Zr4V4SiGe3 (space group I4mm, tetragonal); hybrid DFT (HSE06); unit cell volume: 396.5 Å³; number of formula units Z: 2
ZrTa intermetallic (space group P4/nmm, tetragonal); DFT (r2SCAN); unit cell volume (Z = 2): 82.32 Å³; volume per atom: 20.58 Å³
ordered Sc0.5Ga0.5N (space group P4/mmm, tetragonal); DFT-PBEsol; unit cell volume: 41.86 Å³; number of atoms in the cell: 4
Gd2MgPb2 intermetallic (space group P4/mbm, tetragonal); DFT (r2SCAN); unit cell volume: 281.8 Å³; number of atoms in the cell: 10
Ti3W3Ge2Si (space group P-62m, hexagonal); hybrid DFT (HSE06); unit cell volume (9 atoms): 137.7 Å³; volume per atom: 15.30 Å³
tellurium (space group R-3m, rhombohedral); r²SCAN+rVV10; unit cell volume (hexagonal axes): 95.61 Å³; number of atoms in the cell: 3
barium cobalt fluoride (Ba2CoF6) (space group I4/mmm, tetragonal); DFT (r2SCAN); unit cell volume: 269.8 Å³; number of formula units Z: 2
lithium metaniobate (space group P4mm, tetragonal); DFT-PBE; unit cell volume: 64.37 Å³; number of atoms in the cell: 5; volume per atom: 12.87 Å³
NaBiHf2O6 (space group C2/m); DFT (r2SCAN); unit cell volume (40 atoms): 525.2 Å³
Ca2MgZn4Al3 (space group P-4m2); DFT (r2SCAN); unit cell volume: 200.5 Å³; number of atoms in the cell: 10; volume per atom: 20.05 Å³
MgGaAl14 intermetallic (space group R-3m, rhombohedral); SevenNet-0 (machine-learned potential) (remark: doubtful: it relaxed to a cell whose proportions differ from the given one's by over 8%); unit cell volume (hexagonal axes, 48 atoms): 814.2 Å³
CoPtCu3Al3 intermetallic (space group P4mm, tetragonal); DFT (r2SCAN); unit cell volume: 100.7 Å³; number of formula units Z: 1; volume per atom: 12.58 Å³
HfNbZr2Ti2N6 (space group Amm2); DFT-PBEsol; unit cell volume: 258.5 Å³; number of atoms in the cell: 24; volume per atom: 10.77 Å³
neptunium palladium antimonide (NpPd2Sb) (space group P4/mmm, tetragonal); r²SCAN+rVV10; unit cell volume (4 atoms): 81.40 Å³; volume per atom: 20.35 Å³
Nb2MoPt intermetallic (space group Fm-3m, cubic); DFT (r2SCAN); unit cell volume (Z = 4): 267.2 Å³
yttrium iridium oxide (YIrO4) (space group P21/c, monoclinic); DFT (r2SCAN); unit cell volume: 302.2 Å³; number of formula units Z: 4; volume per atom: 12.59 Å³
NiAs-type IrSn (space group P63/mmc); DFT-PBEsol; unit cell volume (Z = 2): 76.77 Å³
vanadium iron silicide (V2FeSi2) (space group P4/mbm, tetragonal); DFT (r2SCAN); unit cell volume: 126.9 Å³; number of atoms in the cell: 10
WSCl4 (space group P-1); r²SCAN+D4; unit cell volume (Z = 2): 316.7 Å³; volume per atom: 26.39 Å³
TaPtSi2 (space group Pmn21); PET-OMat-S (machine-learned potential); unit cell volume (8 atoms): 128.2 Å³
yttrium nickel indium germanide (Y2Ni3InGe4) (space group P-4m2, tetragonal); HSE12; unit cell volume (Z = 1): 169.6 Å³
GaB4Sb3P2 (space group R3m); PET-OMat-S (machine-learned potential); unit cell volume (hexagonal axes): 536.2 Å³; number of formula units Z: 3; volume per atom: 17.87 Å³
potassium lanthanum palladium telluride (KLa3Pd2Te3) (space group P-3m1, trigonal); r²SCAN+rVV10; unit cell volume: 574.6 Å³; number of formula units Z: 2
manganese tin carbide (Mn8SnC4) (space group I4/m, tetragonal); DFT (r2SCAN); unit cell volume (26 atoms): 294.3 Å³; volume per atom: 11.32 Å³
praseodymium aluminum germanide (PrAlGe) (space group I41md, tetragonal); PET-OMat-S (machine-learned potential); unit cell volume (Z = 4): 274.2 Å³; volume per atom: 22.85 Å³
strontium lead tin oxide (SrPbSn2O6) (space group R3, rhombohedral); optB88-vdW; unit cell volume (hexagonal axes, Z = 3): 461.0 Å³
ScGa5B2N8 (space group P3m1, trigonal); DFT-PBEsol; unit cell volume: 165.9 Å³; number of formula units Z: 1
Ba2TeS (space group P4/mmm); optB88-vdW; unit cell volume (4 atoms): 154.4 Å³; volume per atom: 38.61 Å³
nickel phosphide (Ni7P4) (space group P-43m, cubic); DFT-PBEsol; unit cell volume (Z = 1): 136.2 Å³; volume per atom: 12.38 Å³
ordered ZrTa0.5Nb0.5Ge (space group Immm, orthorhombic); DFT (r2SCAN); unit cell volume: 223.6 Å³; number of atoms in the cell: 12; volume per atom: 18.63 Å³
Ag2TeF6 (space group R-3, rhombohedral); rVV10; unit cell volume (hexagonal axes): 416.9 Å³; number of formula units Z: 3
Co2Cu4Al intermetallic (space group C2/m, monoclinic); DFT-PBEsol; unit cell volume: 158.3 Å³; number of formula units Z: 2